Simulation summary

Q: What does r²SCAN give for VRhGe [P4/nmm]?
A: The mean Bader basin volume (V) is 10.7 Å³, the mean Bader basin volume (Rh) is 17.2 Å³ and the mean Bader basin volume (Ge) is 14.6 Å³.

Q: What does r2SCAN+rVV10 give for Ba2Pd2Bi3 [Cmcm]?
A: The nearest neighbours (Pd–Bi) is 2.83 Å, the nearest neighbours (Ba–Pd) is 3.16 Å and the nearest neighbours (Ba–Bi) is 3.47 Å.